With r2SCAN meta-GGA, we obtain for La3Fe in P-1 a nearest neighbours (La–Fe) of 2.24 Å.
Calculations on YAgIn in #62 with r2SCAN meta-GGA yield a nearest neighbours (Ag–In) of 2.75 Å and a nearest neighbours (Y–Ag) of 3.23 Å.